First-principles data

Cs2SnBrI5 (space group I4mm)
functional: PET-OMAD-S (machine-learned potential)
unit-cell volume (18 atoms): 751.5 Å³

VRuSi (space group P-62m)
functional: PET-OMat-S (machine-learned potential)
unit cell volume (9 atoms): 123.1 Å³

CdInGaSe4 (space group I-4)
functional: PBE
unit-cell volume (Z = 2): 397.2 Å³

hcp Y (space group P63/mmc)
functional: PBEsol
cell volume V: 62.62 Å³
number of atoms in the cell: 2
volume per atom: 31.31 Å³

NaGaAsH (space group P3m1)
functional: PBEsol
volume of the conventional unit cell: 73.17 Å³
number of formula units Z: 1
volume per atom: 18.29 Å³

Ti2Ta (space group P3m1)
functional: PBEsol
cell volume V: 202.5 Å³
number of formula units Z: 4

Tl4BaCl6 (space group P4/mmm)
functional: r2SCAN+rVV10
volume of the conventional unit cell (Z = 1): 317.0 Å³

GaTiSbO6 (space group P42nm)
functional: r2SCAN
unit cell volume: 191.7 Å³
number of formula units Z: 2